DFT results

Task: estimate the DFT-r2SCAN result for Sc6GaAs2 (space group P-62m).
Answer: Sc 3d projected DOS at the Fermi level (states/eV per Sc atom) 0.64, Ga 4s projected DOS at the Fermi level (states/eV per Ga atom) 0.027, Ga 4p projected DOS at the Fermi level (states/eV per Ga atom) 0.11, As 4s projected DOS at the Fermi level (states/eV per As atom) 0.002 and As 4p projected DOS at the Fermi level (states/eV per As atom) 0.048